With DFT-r2SCAN, we obtain for orthorhombic RbClO4 an average Bader volume of Rb of 25.7 Å³, an average Bader volume of Cl of 5.4 Å³ and an average Bader volume of O of 17.0 Å³.
Calculations on orthorhombic Pd4 Si4 Y3 (Immm) with DFT-r2SCAN yield an average Bader volume of Y of 14.7 Å³, an average Bader volume of Pd of 19.5 Å³ and an average Bader volume of Si of 18.5 Å³.
With DFT-r2SCAN, we obtain for tetragonal Al2 Au1 Co1 (P4/mmm) an average Bader volume of Co of 18.5 Å³, an average Bader volume of Au of 23.7 Å³ and an average Bader volume of Al of 6.3 Å³.
Calculations on hexagonal N2 Pt1 Ti3 (P63/mmc) with DFT-r2SCAN yield an average Bader volume of Pt of 22.2 Å³, an average Bader volume of Ti of 8.5 Å³ and an average Bader volume of N of 11.2 Å³.
With DFT-r2SCAN, we obtain for hexagonal B2 Pr1 Rh3 (P6/mmm) an average Bader volume of Pr of 17.6 Å³, an average Bader volume of Rh of 15.8 Å³ and an average Bader volume of B of 8.1 Å³.
Calculations on Ca8LaPd6 (R-3) with DFT-r2SCAN yield an average Bader volume of Ca of 16.5 Å³, an average Bader volume of La of 24.3 Å³ and an average Bader volume of Pd of 39.9 Å³.
Calculations on monoclinic Li1 Ni1 O10 Si4 (P2/c) with r2SCAN+U yield an average Bader volume of Li of 3.0 Å³, an average Bader volume of Ni of 9.6 Å³, an average Bader volume of Si of 2.7 Å³ and an average Bader volume of O of 18.8 Å³.
Calculations on orthorhombic Ba1 F3 (Pmmn) with DFT-r2SCAN yield an average Bader volume of Ba of 23.2 Å³ and an average Bader volume of F of 14.5 Å³.
With DFT-r2SCAN, we obtain for Ag14ZnSb (Amm2) an average Bader volume of Ag of 17.5 Å³, an average Bader volume of Zn of 14.5 Å³ and an average Bader volume of Sb of 21.8 Å³.
With DFT-r2SCAN, we obtain for tetragonal Ir1 Pd1 Zn5 (P4/mmm) an average Bader volume of Ir of 21.6 Å³, an average Bader volume of Pd of 19.6 Å³ and an average Bader volume of Zn of 12.9 Å³.
Calculations on monoclinic Cl8 Ga3 Tl1 (C2/m) with r2SCAN+rVV10 yield an average Bader volume of Tl of 33.0 Å³, an average Bader volume of Ga of 15.7 Å³ and an average Bader volume of Cl of 31.8 Å³.
Calculations on V6CN3 (R3) with DFT-r2SCAN yield an average Bader volume of V of 9.8 Å³, an average Bader volume of C of 10.7 Å³ and an average Bader volume of N of 9.6 Å³.